Computed values

Calculations on Sc7Mg (I4mm, no. 107) with r²SCAN yield a net spin moment of 0.00 μB per atom.